Simulation summary

## GaTi₂Zn₂ (Cmmm)
r2SCAN results
energy above hull (E_hull): 135 meV atom⁻¹
E_coh: 3.28 eV per atom
D(EF): 0.66 per eV per atom
γ_bare: 7.80 mJ/(mol K²)
ρ_calc: 6.34 g/cm3

## AgGe₃Pt₄Y₂ (P4̄m2)
r2SCAN results
energy above hull (E_hull): 88 meV atom⁻¹
E_coh: 5.37 eV per atom
D(EF): 0.71 per eV per atom
γ_bare: 16.6 mJ/(mol K²)
ρ_calc: 11.46 g/cm3
energy of formation including the spin-orbit interaction: -0.809 eV per atom

## ScFe4P2 (P42/mnm)
r2SCAN results
energy above hull (E_hull): 19 meV atom⁻¹
E_coh: 4.82 eV per atom
D(EF): 0.62 per eV per atom
γ_bare: 10.29 mJ/(mol K²)
ρ_calc: 6.00 g/cm3

## AlHf₂Zn₃ (Fmmm)
r2SCAN results
energy above hull (E_hull): 9 meV atom⁻¹
E_coh: 3.81 eV per atom
D(EF): 0.39 per eV per atom
γ_bare: 5.52 mJ/(mol K²)
ρ_calc: 9.61 g/cm3
energy of formation including the spin-orbit interaction: -0.352 eV per atom

## Al₇Au₄Sr₃ (C2/m)
r2SCAN results
energy above hull (E_hull): 58 meV atom⁻¹
E_coh: 3.71 eV per atom
D(EF): 0.38 per eV per atom
γ_bare: 12.6 mJ/(mol K²)
ρ_calc: 7.01 g/cm3
energy of formation including the spin-orbit interaction: -0.576 eV per atom

## Fe₂Ge₄Sc₃ (P1̄)
r2SCAN results
energy above hull (E_hull): 42 meV atom⁻¹
E_coh: 4.69 eV per atom
D(EF): 0.40 per eV per atom
γ_bare: 8.55 mJ/(mol K²)
ρ_calc: 5.77 g/cm3

## Ba₄GaO (Pmn2₁)
r2SCAN results
energy above hull (E_hull): 39 meV atom⁻¹
E_coh: 3.36 eV per atom
D(EF): 0.56 per eV per atom
γ_bare: 7.92 mJ/(mol K²)
ρ_calc: 4.34 g/cm3

## MoRh₆V (P6̄m2)
r2SCAN results
energy above hull (E_hull): 0.0 meV atom⁻¹
E_coh: 5.71 eV per atom
D(EF): 0.62 per eV per atom
γ_bare: 11.60 mJ/(mol K²)
ρ_calc: 11.57 g/cm3